DFT results

When C12H19NO3 (P1, #1) is calculated with HSE06, the calculated band-gap energy is 5.49 eV.

When a neutral Ge_{Zr} center in Ge2TaZr2 (P4/mbm, #127) (supercell size: 40 atoms, reference: pure elements) is calculated with PET-MAD-S 1.6 (machine-learned potential), the E_form is 3.44 eV.

We ran r²SCAN on ScPd2Au (P4/mmm) and found that its heat of formation is -0.88 eV atom⁻¹.

We ran r²SCAN on Na2Nb4O11 (Cc, #9) and found that its shear modulus G is 54.3 GPa, its Young's modulus E is 143 GPa, its Poisson ratio is 0.32, its mass per unit volume is 4.77 g/cm3, its bulk modulus B is 124 GPa and its universal elastic anisotropy (AU) is 1.7. In experiments on Na2Nb4O11 (C2/c), the density is 4.75 g/cm³ (directly measured density).

We ran HSE06 on Al2BiNi3 (P-6m2, #187) and found that its heat of formation is -0.30 eV atom⁻¹.

We ran r2SCAN+rVV10 shifted to the HSE06 gap on CsP2ScSe7 (C2, #5) and found that its n(0) is 2.44, its ε_inf is 5.94, its refractive index at 589 nm is 2.68, its birefringence Δn at long wavelengths is 0.153, its birefringence Δn at 589 nm is 0.288 and its direct optical absorption onset E_onset at 1 μm⁻¹ is 2.43 eV.

We ran rev-vdW-DF2 on rock-salt SrTe (Fm-3m) and found that its V/N is 36.9 Å³ per atom.

We ran PET-OMat-S (machine-learned potential) on FeCoSn3Si (C2) and found that its bulk modulus K is 104 GPa.